Simulation summary

At the EAM (force field) level, an Au5Ag2(001) slab (C2/c) (11.2 Å film) shows a γ_surf of 1.17 J m-2.

According to r²SCAN, a ZnAlNOF6(10-1) slab (C2/m) has a γ_surf of 0.49 J m-2.

According to r²SCAN, a Cr5B3(001) slab (I4/mcm) (half a layer of B termination above 2 Cr) has a γ_surf of 3.61 J m-2.

According to r2SCAN+rVV10, an In2(C2O4)(SeO3)2·4H2O(010) slab (P-1) (H termination above O) has a γ_surf of 0.17 J m-2.

According to r²SCAN, a BaZn2(BO3)2(011) slab (P212121) (remark: perhaps lowered by a distortion) has a γ_surf of 0.84 J m-2.

According to r²SCAN, a CuHg2Te3(141) slab (Imm2) has a γ_surf of 0.25 J m-2.

According to r²SCAN, the (101) surface of Ta5Ge3 (I4/mcm) has a γ_surf of 2.34 J m-2.

According to r²SCAN, a MnAg3(100) slab (Pm-3m) has a γ_surf of 1.09 J m-2.

At the r2SCAN+rVV10 level, a sulvanite-type Cu3VTe4(100) slab (P-43m) (remark: may be polar) shows a γ_surf of 0.66 J m-2.

At the PBEsol level, an In4SbS8(40-1) slab (Cm) (another cut) shows a γ_surf of 0.18 J m-2.

According to r2SCAN+rVV10, a half-Heusler NbRhSn(311) slab (remark: may be polar) has a γ_surf of 2.36 J m-2.

According to r²SCAN, the (111) surface of Li3Zn4NbSe4S4 (P-4) has a γ_surf of 0.37 J m-2.

According to r2SCAN+rVV10, a Zn2InTaN4(101) slab (I-42m) (remark: may be polar) has a γ_surf of 2.14 J m-2.

At the r²SCAN level, the (132) surface of Ta5Re2Os8Al5 (I4/m) shows a γ_surf of 3.08 J m-2.

According to r²SCAN, a WC-type MoC(10-10) slab has a γ_surf of 3.10 J m-2.

According to r²SCAN, a ScTiB4(111) slab (Pmmm) has a γ_surf of 2.86 J m-2.